Simulation summary

## Co3Ir4Al [P4/mmm], (112) slab
r²SCAN results
remark: on (112), O next to Al and Ir, H to Co and Ir
E_FS(H2O dissociation, adjacent fragments, r²SCAN): -0.74 eV